{"compound": "Zn2GeS4", "space_group": "I-42m, No. 121", "method": "DFT (r2SCAN)", "vibrational entropy at 50 K [J/(mol K)]": 20.3, "vibrational entropy at 100 K [J/(mol K)]": 63.0, "vibrational entropy at 200 K [J/(mol K)]": 141.4, "vibrational entropy at 298 K [J/(mol K)]": 200.2, "vibrational entropy at 600 K [J/(mol K)]": 315.0, "vibrational entropy at 1000 K [J/(mol K)]": 402.5}
{"compound": "RuIrO4", "space_group": "Cmmm, No. 65", "method": "DFT (r2SCAN)", "E_hull [meV per atom]": 0.0, "cohesive energy of the solid [eV per atom]": 5.21, "density of states at the Fermi energy [per eV per atom]": 0.35, "unrenormalized Sommerfeld coefficient γ_0 [mJ/(mol K²)]": 4.86, "crystal density [g/cm3]": 9.39, "heat of formation with spin-orbit effects included [eV per atom]": -1.098}
{"compound": "SrNi4As2", "space_group": "Cmmm, No. 65", "method": "DFT (r2SCAN)", "E_hull [meV per atom]": 80, "cohesive energy of the solid [eV per atom]": 4.20, "density of states at the Fermi energy [per eV per atom]": 0.90, "unrenormalized Sommerfeld coefficient γ_0 [mJ/(mol K²)]": 14.84, "crystal density [g/cm3]": 6.98}
{"compound": "LuAlO3 perovskite", "method": "DFT (r2SCAN)", "C_v(50 K) [J/(mol K)]": 11.5, "C_v(100 K) [J/(mol K)]": 29.5, "C_v(200 K) [J/(mol K)]": 67.0, "C_v(298 K) [J/(mol K)]": 90.0, "C_v(600 K) [J/(mol K)]": 114.0, "C_v(1000 K) [J/(mol K)]": 120.5}
{"compound": "PdAl2", "space_group": "I4/mmm, No. 139", "method": "DFT (r2SCAN)", "E_hull [meV per atom]": 83, "cohesive energy of the solid [eV per atom]": 4.35, "density of states at the Fermi energy [per eV per atom]": 0.21, "unrenormalized Sommerfeld coefficient γ_0 [mJ/(mol K²)]": 1.47, "crystal density [g/cm3]": 5.95}
{"compound": "Gd2MgTl", "space_group": "Fm-3m, No. 225", "method": "DFT (r2SCAN)", "E_hull [meV per atom]": 11, "cohesive energy of the solid [eV per atom]": 3.28, "density of states at the Fermi energy [per eV per atom]": 0.17, "unrenormalized Sommerfeld coefficient γ_0 [mJ/(mol K²)]": 1.60, "crystal density [g/cm3]": 8.20, "heat of formation with spin-orbit effects included [eV per atom]": -0.344}
{"compound": "CaCu6Al5", "space_group": "Fddd, No. 70", "method": "DFT (r2SCAN)", "E_hull [meV per atom]": 0.0, "cohesive energy of the solid [eV per atom]": 3.96, "density of states at the Fermi energy [per eV per atom]": 0.22, "unrenormalized Sommerfeld coefficient γ_0 [mJ/(mol K²)]": 6.1, "crystal density [g/cm3]": 5.34}
{"compound": "TeF6", "space_group": "Pnma, No. 62", "method": "r2SCAN+rVV10, harmonic, at constant volume", "r²SCAN-calculated harmonic lattice heat capacity C_v at 298 K [J/(mol K)]": 135.1}
{"compound": "CoNi7B4", "space_group": "Cmm2, No. 35", "method": "PBEsol+DMFT", "γ_el [mJ/(mol K²)]": 27.56}
{"compound": "Ti3Si", "space_group": "P4_2/n, No. 86", "method": "DFT (r2SCAN)", "C_v(50 K) [J/(mol K)]": 13.2, "C_v(100 K) [J/(mol K)]": 45.2, "C_v(200 K) [J/(mol K)]": 78.0, "C_v(298 K) [J/(mol K)]": 88.8, "C_v(600 K) [J/(mol K)]": 96.8, "C_v(1000 K) [J/(mol K)]": 98.8}
{"compound": "Ag-doped PtIn2 (Ag on 3/7 Pt sites)", "method": "DFT (r2SCAN)", "ΔV/V on formation from the elements [%]": -1.10, "heat of formation [eV/atom]": -0.371, "energy relative to competing phases [eV/atom]": -0.0050}
{"compound": "Y2Pt3AgGe4", "space_group": "P-4m2, No. 115", "method": "DFT (r2SCAN)", "E_hull [meV per atom]": 44, "cohesive energy of the solid [eV per atom]": 5.17, "density of states at the Fermi energy [per eV per atom]": 0.43, "unrenormalized Sommerfeld coefficient γ_0 [mJ/(mol K²)]": 10.1, "crystal density [g/cm3]": 10.3, "heat of formation with spin-orbit effects included [eV per atom]": -0.795}
{"compound": "Al2In3N5", "space_group": "Imm2", "method": "DFT (r2SCAN)", "lowest q = 0 optical phonon frequency ν_opt (minus sign if imaginary) [1/cm]": 88.52, "average linear CTE at 300 K [ppm/°C]": 3.365, "macroscopic Grüneisen parameter at 300 K": 0.754, "heat capacity C_p at 300 K [J/(mol K)]": 178.2, "standard entropy at 298.15 K [J/(mol K)]": 174.9}
{"compound": "CoPd", "space_group": "Pmma, No. 51", "method": "DFT (r2SCAN)", "E_hull [meV per atom]": 56, "cohesive energy of the solid [eV per atom]": 4.38, "density of states at the Fermi energy [per eV per atom]": 0.64, "unrenormalized Sommerfeld coefficient γ_0 [mJ/(mol K²)]": 3.02, "crystal density [g/cm3]": 10.45}
{"compound": "Zr2S", "space_group": "P6_3/mmc, No. 194", "method": "DFT (PBEsol)", "standard entropy at 298.15 K [J/(mol K)]": 88.86}
{"compound": "Sc4Ni3Rh", "space_group": "Pmmm, No. 47", "method": "DFT (r2SCAN)", "E_hull [meV per atom]": 8, "cohesive energy of the solid [eV per atom]": 5.05, "density of states at the Fermi energy [per eV per atom]": 0.61, "unrenormalized Sommerfeld coefficient γ_0 [mJ/(mol K²)]": 11.44, "crystal density [g/cm3]": 6.00}